Simulation summary

LDA gives YSc3In2N6 (space group P3m1, No. 156) (+4.5% biaxial strain in the (10-10) plane, other dimensions held) a calculated lowest direct band-gap energy E_dir of 0.785 eV.
TPSSh predicts that LaAuSeSO8 (space group P3m1, No. 156) has a calculated lowest direct band-gap energy E_dir of 2.647 eV.
GW (G0W0 from PBEsol) gives InAl5P2Sb4 (space group Cm) a calculated lowest direct band-gap energy E_dir of 0.923 eV.
HSE06 gives cubic Mg2Si (+2% uniaxial strain along [111]) a calculated lowest direct band-gap energy E_dir of 2.350 eV, an E(ε) − E(0) of 2.914 meV per atom and a uniaxial normal stress (compression negative) of 2.178 GPa. When unstrained Mg2Si (antifluorite, Fm-3m) is measured, the smallest direct gap is 2.27 eV (E0 transition at k = 0, tentative assignment, electroreflectance).
DD-r2SCANH predicts that MgAs2O6 (space group P-31m, No. 162) (-2.4% uniaxial strain along [11-20]) has a calculated lowest direct band-gap energy E_dir of 7.481 eV.
HSE06+D3 predicts that CH2ClF (space group P2_1, No. 4) (at 1 GPa) has a calculated lowest direct band-gap energy E_dir of 8.074 eV.
HSE06 gives In5GaP4As2 (space group P3m1) a calculated lowest direct band-gap energy E_dir of 0.747 eV and a harmonic mean of the directional hole effective masses of 0.155 m₀.
PBEsol+D3(BJ) gives Al4As3Sb (space group Pmm2, No. 25) a calculated lowest direct band-gap energy E_dir of 0.782 eV.
HSE06 gives In5AlN6 (space group P-4m2, No. 115) a calculated lowest direct band-gap energy E_dir of 0.961 eV.
B3LYP gives CuGa4AlTe8 (space group P-42m, No. 111) a calculated lowest direct band-gap energy E_dir of 1.209 eV.
GW (G0W0 from r2SCAN) gives Zn2SnPbW2O12 (space group P-3, No. 147) (on the lattice of Zn2SnGeW2O12) a calculated lowest direct band-gap energy E_dir of 3.209 eV.
PBEsol gives RaP2O6 (space group P-31m, No. 162) a calculated lowest direct band-gap energy E_dir of 4.789 eV.
rev-vdW-DF2 predicts that Rb2LiIrBr6 (space group P-3m1, No. 164) (+2.4% biaxial strain in the (11-20) plane, other dimensions held) has a calculated lowest direct band-gap energy E_dir of 1.548 eV.
HSEsol gives KNa4CuO2Se (space group P4/mmm, No. 123) (-3% uniaxial strain along [001]) a calculated lowest direct band-gap energy E_dir of 2.977 eV.
HSE06 predicts that palmierite-type Sr3V2O8 (-1.5% biaxial strain in the (0001) plane) has a calculated lowest direct band-gap energy E_dir of 5.569 eV, an E(ε) − E(0) of 2.944 meV per atom and a mean in-plane stress (negative in compression) of -2.105 GPa. Experiment gives unstrained Sr3V2O8 (rhombohedral, R-3m) an optical gap of 3.85 eV (fundamental absorption boundary, optical absorption).
HISS gives TiMnRhSn (space group F-43m, No. 216) a calculated lowest direct band-gap energy E_dir of 1.933 eV, a harmonic mean of the directional hole effective masses of 0.404 m₀, a G_H of 131.5 GPa, a Hill-averaged Young's modulus of 325.8 GPa, a C11 of 357.3 GPa and a C12 of 132.7 GPa.